Computed values

Task: estimate the DFT-r2SCAN result for LiLuSn (space group P63mc).
Answer: n(Lu 5d) per atom summed over filled states 2.1, EF-referenced center of mass of the occupied Lu 5d partial DOS -2.12 eV, n(Lu 4f) per atom summed over filled states 14, EF-referenced center of mass of the occupied Lu 4f partial DOS -5.43 eV, n(Sn 5s) per atom summed over filled states 1.3 and EF-referenced center of mass of the occupied Sn 5s partial DOS -7.49 eV

Q: What does r2SCAN+rVV10 give for Ag3BiSe4 (space group I-42m)?
A: The nearest-neighbour Ag–Se distance is 2.59 Å and the nearest-neighbour Bi–Se distance is 2.70 Å.

Task: estimate the r2SCAN+rVV10 result for tetragonal FeSrB (space group P4/nmm).
Answer: imaginary dielectric function ε2 (interband only) at 3 eV 6.6 and imaginary dielectric function ε2 (interband only) at 5 eV 4.2

Q: What does r2SCAN+rVV10 give for hexagonal ordered W0.5Mo0.5TeSe (space group P-6m2)?
A: The n(Te 5p) per atom summed over filled states is 4.0, the occupied Te 5p band center relative to the valence band maximum is -3.09 eV, the n(Se 4p) per atom summed over filled states is 4.3 and the occupied Se 4p band center relative to the valence band maximum is -3.87 eV.

Q: What does DFT-r2SCAN give for NiRhAs4 (space group P21/c)?
A: The Fermi-level density of states is 0.37 per eV per atom.

Task: estimate the DFT-r2SCAN result for a (110) slab of orthorhombic Cu2CaSi (space group Pnma).
Answer: surface energy per unit area 0.91 J m⁻²

Task: estimate the r2SCAN+rVV10 result for CuPd(110) on top of barium tungstate (101).
Answer: interface spacing 2.17 Å

Task: estimate the DFT-PBEsol result for rhombohedral ordered Mg0.2Zn0.8S0.8Se0.2 (space group R3m) ((0001)-plane biaxial strain: +3%, cell clamped out of plane) (remark: without LO-TO splitting).
Answer: highest optical phonon frequency at Γ 361 cm^-1